According to RPBE, a LaRuInH2(10-12) slab (P6_3/mmc, No. 194) has a RPBE molecular adsorption energy of N2 of -0.67 eV.